In2Se3-up/HfSeS bilayer / r2SCAN+rVV10 / areal binding energy 13.3 meV Å⁻² / vertical distance between the layers 3.38 Å / interlayer dipole step 0.00646 eV
Sc3HfZr4N8 (R-3m) / r²SCAN (remark: metallic, and in good metals electrons carry most of the heat) / B/G ratio 1.39 / compressional wave velocity 8.29 km s⁻¹ / transverse acoustic velocity 5.02 km s⁻¹ / Debye sound velocity vD 5.55 km s⁻¹ / θD 727 K / lower limit of lattice thermal conductivity 2.0 W m-1 K-1
SnBSe3 (P1), at 600 K / r2SCAN+rVV10 / lattice contribution to the thermal conductivity parallel to a 0.90 W m-1 K-1 / lattice thermal conductivity along the b axis 0.51 W m-1 K-1 / κ_lat (c axis) 0.56 W m-1 K-1
Rb6OSI2 (Fm-3m) / r2SCAN+rVV10 shifted to the HSE06 gap / long-wavelength index of refraction 1.72 / electronic contribution to the dielectric constant 2.96 / index of refraction at 589 nm 1.82 / photon energy hν at the 1 per micron onset of direct absorption 2.01 eV / calculated absorption edge offset above Eg 0.05 eV / photon energy hν at the 10 per micron onset of direct absorption 4.37 eV
DyTi2Co2 (I4/mmm), +0.75% uniaxial strain along [100] / PBEsol / average volume per atom 16 Å³/atom
RbSbTe2 (R3m) / HSE06 / calculated band-gap energy 1.0 eV
NbRh2Zn (P4/mmm) / PET-MAD-S 1.6 (machine-learned potential) / C44 91.23 GPa / VRH Poisson's ratio 0.356 / aggregate compressional wave velocity VP 5.186 km s⁻¹ / polycrystalline transverse sound velocity 2.450 km s⁻¹ / Debye temperature ΘD from the average sound velocity 335.9 K
SrFe2Ga9 (P6/mmm) / r²SCAN / mean net atomic charge of Sr from Bader analysis 1.39 e / mean net atomic charge of Fe from Bader analysis -0.40 e / mean net atomic charge of Ga from Bader analysis -0.07 e